DFT results

compound & space group & case & theory & remark & result \\
\hline
Na$_{3}$SbO$_{3}$ & No. 217 & tellurium replacing antimony & r²SCAN with HSE06 band edges & - & transition level above valence band (+1/0) 2.71 eV; transition level below conduction band (+1/0) 1.38 eV; transition level above valence band (0/-1) 3.53 eV; transition level below conduction band (0/-1) 0.56 eV \\
MgPb$_{2}$SnS$_{4}$ & No. 12 & - & TM & doubtful: it includes the strain energy of another functional's geometry & formation energy -0.77 eV per atom \\
CaUO4 & R-3m & - & r2SCAN & - & isochoric specific heat at 298 K 0.344 J/(g K) \\
zinc-blende GaAs & F-43m & Zn on Ga's site next to a vacancy of Ga & HSE06 & Zn_Ga–v_Ga(0) can rearrange into a lower defect; the host may rearrange around Zn_Ga–v_Ga(0); the host may rearrange around Zn_Ga–v_Ga(-1); Zn_Ga–v_Ga can rearrange into a lower defect & transition level above valence band (0/-1) 0.31 eV; transition level below conduction band (0/-1) 1.04 eV \\